DFT results

Task: estimate the mBEEF result for HfTaNbIr (F-43m).
Answer: volume of the conventional unit cell 266.7 Å³ and number of atoms in the cell 16

Q: What does GGA-PBEsol give for Al1 Fe1 La2 O6 (P4/mmm)?
A: The unit-cell volume (Z = 1) is 108.6 Å³ and the volume per atom is 10.86 Å³.

Task: estimate the r2SCAN+U result for Ca1 Fe1 O6 Ti2 (P4$_2$/nmc).
Answer: unit-cell volume 426.0 Å³ and number of formula units Z 4

Task: estimate the DFT-LDA result for Co3 Pd1 Si4 (R3).
Answer: unit cell volume (hexagonal axes) 266.3 Å³ and number of atoms in the cell 24

Q: What does SevenNet-0 (machine-learned potential) give for IrRhPt10 (I4/mmm)?
A: The unit-cell volume is 371.9 Å³, the number of atoms in the cell is 24 and the volume per atom is 15.50 Å³.

Q: What does r²SCAN give for Ca2 Cl5 Cs3 I2 (I4/mmm)?
A: The cell volume V is 889.2 Å³ and the number of formula units Z is 2.

Task: estimate the rev-vdW-DF2 result for Cd1 Cu2 Ge3 O6 (P4mm).
Answer: conventional cell volume (12 atoms) 164.1 Å³

Task: estimate the GGA-PBE result for Cs2CrO4 (C2/m).
Answer: unit cell volume 640.4 Å³ and number of formula units Z 4